K3Pt4In4 (space group I-43m) | r²SCAN | cell volume 565.4 Å³ | number of formula units Z 2
NaSrAu2P2 (space group P-3m1) | GGA-PBEsol | unit cell volume 129.7 Å³ | number of atoms in the cell 6 | volume per atom 21.61 Å³
β-U₂N₃ | OFR2 | unit-cell volume 66.76 Å³ | number of atoms in the cell 5
Ni (space group Fm-3m) | r²SCAN | cell volume V 42.08 Å³ | number of atoms in the cell 4 | volume per atom 10.52 Å³
Al₄N₂PAs (space group Amm2) | MS1 | volume of the unit cell 245.2 Å³ | number of atoms in the cell 16 | volume per atom 15.32 Å³
Ba₃Al₂In₄ (space group C2/m) | PET-OMAD-S (machine-learned potential) | unit cell volume (Z = 2) 560.2 Å³ | volume per atom 31.12 Å³
CsCl-type TiFe | PET-OMat (a learned potential that was trained on PBE), at its own relaxed structure and not DFT's | cell volume 25.76 Å³ | number of atoms in the cell 2 | volume per atom 12.88 Å³
SrCaAu₂Pb₂ (space group P3̄m1) | r²SCAN | unit-cell volume (6 atoms) 160.7 Å³ | volume per atom 26.78 Å³